First-principles data

La₃MnAlSe₇ (space group P6₃); r2SCAN+rVV10; La phonon band center 102 cm-1; Mn phonon band center 134 cm-1; Al phonon band center 320 cm-1; Se phonon band center 136 cm-1
CsAg₄Cl₇ (space group Immm); r2SCAN+rVV10; Cs phonon band center 48 cm-1; Ag phonon band center 94 cm-1; Cl phonon band center 142 cm-1
Ca₂ZnSb₂ (space group Ibam); r2SCAN+rVV10; Ca phonon band center 150 cm-1; Zn phonon band center 138 cm-1; Sb phonon band center 103 cm-1
BiCd2SbO6 (space group R3); DFT (r2SCAN); Bi phonon band center 104 cm-1; Cd phonon band center 125 cm-1; Sb phonon band center 229 cm-1; O phonon band center 388 cm-1
SrB6 (space group Pm-3m); DFT (r2SCAN); mean vibrational frequency 614 cm-1; Debye temperature from the mean phonon frequency 1178 K; widest gap in the phonon density of states 115 cm-1; phonon zero-point energy EZP 114.2 meV/atom; specific heat at constant volume at 298 K 0.608 kJ/(kg K); vs expt.: Debye temperature 889 K
Al3Te3I (space group Pnma); r2SCAN+rVV10; Al phonon band center 274 cm-1; Te phonon band center 102 cm-1; I phonon band center 72 cm-1
Mg₂Sn₂AsP₃ (space group C2); r2SCAN+rVV10; Mg phonon band center 247 cm-1; Sn phonon band center 135 cm-1; As phonon band center 164 cm-1; P phonon band center 274 cm-1
InSbSe3 (space group Pnma); r2SCAN+rVV10; In phonon band center 112 cm-1; Sb phonon band center 101 cm-1; Se phonon band center 135 cm-1
La₃Gd₅O₁₂ (space group I2₁2₁2₁); DFT (r2SCAN); La phonon band center 143 cm-1; Gd phonon band center 140 cm-1; O phonon band center 361 cm-1
Co2Mn3O8 (space group Pmn21); r2SCAN+U; Co phonon band center 212 cm-1; Mn phonon band center 345 cm-1; O phonon band center 485 cm-1
GeB₃ (space group Imma); DFT (r2SCAN); Ge phonon band center 204 cm-1; B phonon band center 698 cm-1
C₁₀H₈Cl₂MnN₂ (space group Pban); r2SCAN+rVV10; N phonon band center 714 cm-1; H phonon band center 1673 cm-1; Mn phonon band center 159 cm-1; C phonon band center 862 cm-1; Cl phonon band center 157 cm-1